Task: estimate the DFT (r2SCAN) result for Al₂GaPd₈ (No. 12).
Answer: electronic density of states at the Fermi level N(E_F) 0.34 per eV per atom

Task: estimate the DFT (r2SCAN) result for Al3Mo on amorphous HfSiO4 (remark: a learned potential made the glass; this method failed a lab check: effective work function on HfO₂).
Answer: effective work function 3.961 eV